Calculated properties

Heusler InPd2Dy; r²SCAN (remark: other calculations of this phase find no net moment); total magnetic moment 4.93 μB/formula unit
trigonal KAg<sub>3</sub>S<sub>2</sub> (P-3m1, #164); r²SCAN+rVV10; total magnetic moment 0.00 μB/formula unit
Cs3LiAg2Bi2 (C2/m); r²SCAN+rVV10; total magnetic moment 0.00 μB/formula unit
trigonal Ag<sub>5</sub>RhPt<sub>2</sub> (P3m1, #156); r²SCAN-L; total magnetic moment 0.25 μB/formula unit